formula	space group	theory	result
PdTiF6	R-3, no. 148	HSE	theoretical min. direct gap 4.15 eV; theoretical band gap including spin-orbit coupling 4.02 eV
Ge4W3N9	P-6m2, no. 187	r²SCAN	calculated density 8.88 g cm⁻³; decomposition energy (negative if stable) 26 meV atom⁻¹; cohesive energy of the solid 5.48 eV atom⁻¹; Fermi-level density of states 0.08 per eV per atom